First-principles data

Formula & Space group & Case & Method & Remark & Result & measured \\
\hline
LiZnCrF6 & P-31c & - & r²SCAN+U & - & heat of formation -2.9 eV atom⁻¹ & - \\
CuBe₂AlO₄ & P3̄m1 & temperature: 300 & r²SCAN+U & - & κ_ph ∥ c (300 K, BTE, r2SCAN with Hubbard U) 55.22 W/(m·K) & - \\
Hg3STe2 & P3m1 & on the lattice of Cd3STe2 & M06-SX & - & theoretical band gap 0.0 eV & - \\
glassy silicon-nitrogen (42.9 at.% Si and 57.1 at.% N) & - & fluorine-on-nitrogen substitution & HSE06 & this method failed its lab check in oxides; a learned potential made the glass & standard deviation over sites of the +2/0 transition level above the valence band edge 0.35 eV & - \\
cubic AlAs(100)/tetragonal ZnSiAs₂(100) heterojunction, lattice match 4 & - & - & HSE06 & not checked against measurements & valence band offset (AlAs relative to ZnSiAs₂) -0.35 eV; conduction band offset (AlAs relative to ZnSiAs₂) -0.06 eV & - \\
α-tungsten trioxide & P4/nmm & +0.75% shear strain between [001] and [100] & r2SCAN & - & energy relative to the unstrained structure 0.185 meV per atom; shear component of the stress tensor 0.467 GPa & - \\
Ag2ZnSnTe3S & Cm & holes & r²SCAN+SOC & The undoped crystal's own electrons and holes change the coefficient by 10 μV/K or more up to 10¹⁹ per cm³ at 300 K, up to 10²⁰ at 600 K and up to 10²⁰ at 900 K, and the second set's often at heavier doping and lower temperature too. Those values, of which some even have their sign reversed, hang on the gap, and on giving electrons and holes the same relaxation time. r2SCAN usually makes a gap too narrow. HSE06 gives these bands a gap of 0.39 eV & Seebeck coefficient (1e+18 cm⁻³ doping, 900 K) -29 μV K⁻¹; Seebeck coefficient (1e+19 cm⁻³ doping, 900 K) -4 μV K⁻¹; Seebeck coefficient (1e+20 cm⁻³ doping, 900 K) 166 μV K⁻¹; Seebeck coefficient (1e+21 cm⁻³ doping, 900 K) 114 μV K⁻¹ & - \\
Mn3Cr2Nb(PO4)6 & P1 & - & r²SCAN+U & - & distance to the convex hull 109 meV per atom; ρ 3.54 g cm⁻³ & - \\
SrCaP₂ & P6̄2m & hydrogen interstitial, in the growth that favours it most & r²SCAN+rVV10 with HSE06 band edges & - & E_form at the VBM (q = +1) 0.83 eV; E_form at the VBM (q = -1) 1.19 eV & - \\
MgB4 & Pnma & temperature: 900, bands: hse06, carriers: electrons, doping: 19 & perturbation theory (r²SCAN) & - & AMSET input high-frequency relative permittivity 10.5 & - \\
Sc₃RhGaAl₂Si₂ & Amm2 & - & r2SCAN & - & average net Bader charge per Sc atom 1.52 e; average net Bader charge per Rh atom -3.00 e; average net Bader charge per Ga atom -0.23 e; average net Bader charge per Al atom 1.53 e; average net Bader charge per Si atom -2.19 e & - \\
CsZnIn₂Br₅ & I4/mcm & - & r²SCAN+rVV10 & - & Bader volume averaged over Cs sites 35.8 Å3; Bader volume averaged over Zn sites 13.6 Å3; Bader volume averaged over In sites 29.5 Å3; Bader volume averaged over Br sites 36.5 Å3 & - \\
monoclinic HfO2 & P21/c & C on O's site next to Zr on Hf's site & r2SCAN & - & ΔE relative to the closest pair (lowest found, q = -2, d = 3.84 Å) 0.09 eV; ΔE relative to the closest pair (lowest found, q = -2, d = 4.02 Å) 0.10 eV; ΔE relative to the closest pair (lowest found, q = -2, d = 4.24 Å) 0.10 eV; ΔE relative to the closest pair (lowest found, q = -2, d = 4.36 Å) 0.10 eV; ΔE relative to the closest pair (lowest found, q = -2, d = 4.45 Å) 0.10 eV; ΔE relative to the closest pair (lowest found, q = -2, d = 4.49 Å) 0.10 eV & - \\
Mg₃(BO₃)F₃ & P6₃/m & - & r2SCAN & - & distance to the convex hull 0.0 meV per atom; cohesive energy E_c 5.59 eV atom⁻¹; ρ 3.02 g cm⁻³ & density 2.96 g/cm³ (nocerine) \\
TiVN₂ & R3̄m & -2.25% biaxial strain in the (0001) plane & PBEsol+DMFT & - & largest long-lived d-shell local moment in the paramagnetic state 0.573 μ_B; max. instantaneous d moment 1.866 μ_B; QP mass enhancement 1.597 & - \\
β-NaFeO2-type magnesium silicon nitride & - & +0.8% biaxial strain in the (001) plane & r²SCAN+D4 & - & energy relative to the unstrained structure 1.658 meV per atom; average of the two in-plane principal stresses (tension taken as positive) 3.360 GPa & - \\
C₈H₆ClNO₄ & P1̄ & - & r²SCAN+rVV10 & - & average net Bader charge per C atom 0.31 e; average net Bader charge per H atom 0.10 e; average net Bader charge per O atom -0.83 e; average net Bader charge per N atom 0.40 e; average net Bader charge per Cl atom -0.17 e & - \\
ScGa3S6 & R-3 & - & the study of doping limits (r²SCAN, against HSE06's band edges) & - & n-type Fermi-level limit below E_C 0.32 eV; p-type Fermi-level pinning energy above the valence-band maximum 0.87 eV & - \\
AcMnGeO5 & C2/c & - & r²SCAN+U shifted to the HSE06 gap & - & refractive index at 589 nm nearly normal to the bc plane 1.88; b-axis refractive index at 589 nm 1.99; refractive index at 6° from [001] at a wavelength of 589 nm 2.09 & - \\
C₄H₉Br₂NO₂ & P2₁2₁2₁ & - & r²SCAN+rVV10 & - & electron effective mass m* 7.30 m_e & - \\
ZrTeS₄ & P2/m & - & HSE06 & - & theoretical band gap 1.5 eV & - \\
Sr₃In₄Pb & Cmcm & - & r²SCAN+SOC & The undoped crystal's own electrons and holes change the coefficient by 10 μV/K or more up to 10²⁰ per cm³ at 300 K, up to 10²¹ at 600 K and up to 10²¹ at 900 K, and the second set's often at heavier doping and lower temperature too. Those values hang on the overlap, and on giving electrons and holes the same relaxation time. r2SCAN can close a real gap. HSE06 gives these bands no gap & undoped electrical conductivity over relaxation time along the a axis at 300 K 98 ×10¹⁸ per Ω m s; undoped electrical conductivity over relaxation time along the a axis at 600 K 100 ×10¹⁸ per Ω m s; undoped electrical conductivity over relaxation time along the a axis at 900 K 110 ×10¹⁸ per Ω m s; intrinsic b-axis conductivity per unit relaxation time (σ_b/τ) at T = 300 K 48 ×10¹⁸ per Ω m s; intrinsic b-axis conductivity per unit relaxation time (σ_b/τ) at T = 600 K 50 ×10¹⁸ per Ω m s; intrinsic b-axis conductivity per unit relaxation time (σ_b/τ) at T = 900 K 53 ×10¹⁸ per Ω m s & - \\
beryllium oxide & Pm3̄n & at 5 GPa & Tersoff (force field) & - & minimum optical phonon frequency ω_min at the Γ point (imaginary modes negative) 178.4 1/cm & - \\
SnP₂ & P4̄2₁m & temperature: 900, bands: hse06, carriers: holes, doping: 19 & AMSET without the carriers' screening of phonons (r²SCAN's bands fitted to HSE06's, with spin-orbit coupling) & - & intrinsic hole–polar-phonon scattering rate at 900 K 32.1 per ps; Seebeck coefficient calculated with AMSET at 900 K and a hole concentration of 10¹⁹ cm⁻³ 424 μV K⁻¹ & - \\
Ca₂AgCuS₂F₂ & P4̄m2 & on the lattice of Sr2AgCuS2F2 & r2SCAN & doubtful & directional harmonic mean hole mass ⟨1/m_h*⟩⁻¹ 1.114 m_e & - \\
ThSi2-type YSi2 & I41/amd & +3.6% biaxial strain in the (001) plane, other dimensions held & PET-OMat-S (machine-learned potential) & - & energy relative to the unstrained structure 25.27 meV per atom; average of the two in-plane principal stresses (tension taken as positive) 5.319 GPa & - \\
Co₃NiAl₂ & Cm & - & PBEsol+DMFT & - & largest long-lived d-shell local moment in the paramagnetic state 0.612 μ_B; max. instantaneous d moment 1.528 μ_B; QP mass enhancement 1.829 & - \\
NbV₂W₃Mo₆ & Cmmm & - & r2SCAN & - & Drude plasma energy ħΩ_p 6.39 eV; root-mean-square Fermi velocity 7.49 ×10⁵ m/s; λ × ρ_0 9.72 ×10⁻¹⁶ Ω m²; lowest Drude plasma frequency 6.05 eV; plasma frequency along the direction where it is highest 6.62 eV; ρλ along the most favorable axis 8.85 ×10⁻¹⁶ Ω m² & - \\
LaRuSn3 & Pm-3n & La and Sn on each other's sites, charge: 0 & r2SCAN & - & formation energy of a close antisite pair 1.23 eV & - \\
Nb2O5 & C2 & - & DD-RSH-CAM with spin-orbit coupling & - & theoretical difference between the lowest direct and fundamental band gaps (E_dir − E_g) in DD-RSH-CAM 0.61 eV & - \\
Ge₄SiTe₆ & Cc & - & r²SCAN+rVV10 & - & ρ 5.21 g cm⁻³; energy above the lowest-energy combination of other phases 144 meV per atom; cohesive energy E_c 3.21 eV atom⁻¹ & - \\
ScMo₂N₄ & Pnnm & neutral nitrogen vacancy, N-rich & r2SCAN & - & ΔE_f 1.1 eV & - \\